compound & symmetry & functional & larger of the electron and hole density-of-states effective masses (r2SCAN) [mₑ] \\
\hline
Br1 I1 Pd1 & P21/c, no. 14 & a calculation of effective masses (r2SCAN on HSE06+D3's structure, without spin-orbit coupling) & 4.92 \\